Calculated properties

[r2SCAN meta-GGA] Cs2Au3Zn3 (#156): total spin moment = 0.00 μB/formula unit
[r2SCAN meta-GGA] Nb6FeRh (#200): total magnetic moment = 0.00 μB per formula unit
[HSE06 hybrid DFT] Ge(TeO3)2 (#14): total magnetic moment per formula unit = 0.00 μB
[r2SCAN meta-GGA] Rb2LiFe2S4 (#12): total spin moment = 0.00 μB per formula unit